Task: estimate the r2SCAN + SOC result for AsSeS (C2/m) (remark: The undoped crystal's own electrons and holes change the coefficient by 10 μV/K or more up to 10¹⁹ per cm³ at 600 K and up to 10²⁰ at 900 K, and the second set's often at heavier doping and lower temperature too. Those values, of which some even have their sign reversed, hang on the gap, and on giving electrons and holes the same relaxation time. r2SCAN usually makes a gap too narrow. HSE06 gives these bands a gap of 0.69 eV).
Answer: Seebeck coefficient S of the undoped material at 300 K -61 uV/K, Seebeck coefficient S of the undoped material at 600 K -18 uV/K and Seebeck coefficient S of the undoped material at 900 K -26 uV/K

Task: estimate the HSE06 + SOC result for Ca2Bi2O2S3 (C2/m).
Answer: Seebeck coefficient S of the undoped material at 900 K -60 uV/K

Q: What does r2SCAN + SOC give for MgPTe3 (C2/m) (remark: The undoped crystal's own electrons and holes change the coefficient by 10 μV/K or more up to 10¹⁸ per cm³ at 900 K, and the second set's often at heavier doping and lower temperature too. Those values hang on the gap, and on giving electrons and holes the same relaxation time. r2SCAN usually makes a gap too narrow. HSE06 gives these bands a gap of 1.44 eV)?
A: The intrinsic S(600 K) along the σ_max axis is -225 uV/K, the intrinsic S(900 K) along the σ_max axis is -230 uV/K, the thermopower S at 600 K (undoped, direction of second-highest electrical conductivity) is -327 uV/K, the thermopower S at 900 K (undoped, direction of second-highest electrical conductivity) is -273 uV/K, the intrinsic thermopower along the third most conductive direction at 600 K is -119 uV/K and the intrinsic thermopower along the third most conductive direction at 900 K is -84 uV/K.

Q: What does hybrid DFT (HSE06) give for DyAuPb intermetallic (F-43m)?
A: The Seebeck coefficient S of the undoped material at 300 K is -40 uV/K, the Seebeck coefficient S of the undoped material at 600 K is -26 uV/K and the Seebeck coefficient S of the undoped material at 900 K is -21 uV/K.

Task: estimate the HSE06 + SOC result for Hf2ZrNiPd3As4 (Pm).
Answer: intrinsic thermopower along the third most conductive direction at 300 K 11 uV/K, intrinsic thermopower along the third most conductive direction at 600 K 18 uV/K and intrinsic thermopower along the third most conductive direction at 900 K 2 uV/K

Q: What does HSE06 + SOC give for InGaSb2 (I-42d)?
A: The undoped a-axis Seebeck coefficient at 300 K is -523 uV/K, the undoped a-axis Seebeck coefficient at 600 K is -257 uV/K, the undoped a-axis Seebeck coefficient at 900 K is -199 uV/K, the Seebeck coefficient along c at zero doping and T = 300 K is -519 uV/K, the Seebeck coefficient along c at zero doping and T = 600 K is -254 uV/K and the Seebeck coefficient along c at zero doping and T = 900 K is -184 uV/K.

Task: estimate the HSE06 + SOC result for Hg2CdTeSe2 (Cmc21).
Answer: Seebeck coefficient S of the undoped material at 300 K -433 uV/K, Seebeck coefficient S of the undoped material at 600 K -218 uV/K and Seebeck coefficient S of the undoped material at 900 K -157 uV/K

Q: What does r2SCAN + SOC give for Cu2ZnSnSeS3 (P1) (remark: The undoped crystal's own electrons and holes change the coefficient by 10 μV/K or more up to 10¹⁹ per cm³ at 600 K and up to 10¹⁹ at 900 K, and the second set's often at heavier doping and lower temperature too. Those values, of which some even have their sign reversed, hang on the gap, and on giving electrons and holes the same relaxation time. r2SCAN usually makes a gap too narrow. HSE06 gives these bands a gap of 1.16 eV)?
A: The intrinsic thermopower along the third most conductive direction at 300 K is -560 uV/K, the intrinsic thermopower along the third most conductive direction at 600 K is -244 uV/K and the intrinsic thermopower along the third most conductive direction at 900 K is -145 uV/K.

Task: estimate the r2SCAN + SOC result for the barium strontium arsenide BaSrAs6 (Cm) (remark: The undoped crystal's own electrons and holes change the coefficient by 10 μV/K or more up to 10²⁰ per cm³ at 300 K, up to 10²⁰ at 600 K and up to 10²⁰ at 900 K, and the second set's often at heavier doping and lower temperature too. Those values, of which some even have their sign reversed, hang on the overlap, and on giving electrons and holes the same relaxation time. r2SCAN can close a real gap. HSE06 gives these bands a gap of 0.03 eV).
Answer: intrinsic S(300 K) along the σ_max axis 21 uV/K, intrinsic S(600 K) along the σ_max axis 16 uV/K, intrinsic S(900 K) along the σ_max axis 4 uV/K, thermopower S at 300 K (undoped, direction of second-highest electrical conductivity) 2 uV/K, thermopower S at 600 K (undoped, direction of second-highest electrical conductivity) 1 uV/K and thermopower S at 900 K (undoped, direction of second-highest electrical conductivity) 2 uV/K

Task: estimate the r2SCAN + SOC result for the gold iridium selenide AuIrSe2 (R-3m) (remark: The undoped crystal's own electrons and holes change the coefficient by 10 μV/K or more up to 10¹⁸ per cm³ at 600 K and up to 10¹⁹ at 900 K, and the second set's often at heavier doping and lower temperature too. Those values, of which some even have their sign reversed, hang on the gap, and on giving electrons and holes the same relaxation time. r2SCAN usually makes a gap too narrow. HSE06 gives these bands a gap of 1.40 eV).
Answer: Seebeck coefficient S of the undoped material at 600 K -382 uV/K and Seebeck coefficient S of the undoped material at 900 K -282 uV/K

Task: estimate the r2SCAN + SOC result for Cu2MgSnSe4 (P-42m) (remark: The undoped crystal's own electrons and holes change the coefficient by 10 μV/K or more up to 10²⁰ per cm³ at 300 K, up to 10²¹ at 600 K and up to 10²¹ at 900 K, and the second set's often at heavier doping and lower temperature too. Those values, of which some even have their sign reversed, hang on the overlap, and on giving electrons and holes the same relaxation time. r2SCAN can close a real gap. HSE06 gives these bands a gap of 0.40 eV).
Answer: Seebeck coefficient S of the undoped material at 300 K 7 uV/K, Seebeck coefficient S of the undoped material at 600 K -2 uV/K and Seebeck coefficient S of the undoped material at 900 K -11 uV/K

Task: estimate the r2SCAN + SOC result for Ru2VGa intermetallic (Fm-3m) (remark: The undoped crystal's own electrons and holes change the coefficient by 10 μV/K or more up to 10²¹ per cm³ at 300 K, up to 10²¹ at 600 K and up to 10²¹ at 900 K, and the second set's often at heavier doping and lower temperature too. Those values hang on the overlap, and on giving electrons and holes the same relaxation time. HSE06 gives these bands no gap).
Answer: Seebeck coefficient S of the undoped material at 300 K 1 uV/K, Seebeck coefficient S of the undoped material at 600 K 2 uV/K and Seebeck coefficient S of the undoped material at 900 K 5 uV/K

Q: What does HSE06 + SOC give for the lanthanum indium selenide LaInSe2 (Amm2)?
A: The Seebeck coefficient S of the undoped material at 300 K is 59 uV/K, the Seebeck coefficient S of the undoped material at 600 K is 41 uV/K and the Seebeck coefficient S of the undoped material at 900 K is 41 uV/K.

Task: estimate the r2SCAN + SOC result for La2SnS5 (Pbam) (remark: The undoped crystal's own electrons and holes change the coefficient by 10 μV/K or more up to 10¹⁸ per cm³ at 300 K, up to 10¹⁹ at 600 K and up to 10²⁰ at 900 K, and the second set's often at heavier doping and lower temperature too. Those values, of which some even have their sign reversed, hang on the gap, and on giving electrons and holes the same relaxation time. r2SCAN usually makes a gap too narrow. HSE06 gives these bands a gap of 0.60 eV).
Answer: Seebeck coefficient along c at zero doping and T = 300 K -149 uV/K, Seebeck coefficient along c at zero doping and T = 600 K -90 uV/K and Seebeck coefficient along c at zero doping and T = 900 K -81 uV/K

Task: estimate the r2SCAN + SOC result for the calcium titanium nitride CaTiN2 (Pmmn) (remark: The undoped crystal's own electrons and holes change the coefficient by 10 μV/K or more up to 10¹⁸ per cm³ at 900 K, and the second set's often at heavier doping and lower temperature too. Those values hang on the gap, and on giving electrons and holes the same relaxation time. r2SCAN usually makes a gap too narrow. HSE06 gives these bands a gap of 1.84 eV).
Answer: Seebeck coefficient S of the undoped material at 600 K -282 uV/K and Seebeck coefficient S of the undoped material at 900 K -172 uV/K

Task: estimate the HSE06 + SOC result for Bi2Se2S (R3m).
Answer: Seebeck coefficient S of the undoped material at 300 K -292 uV/K, Seebeck coefficient S of the undoped material at 600 K -170 uV/K and Seebeck coefficient S of the undoped material at 900 K -112 uV/K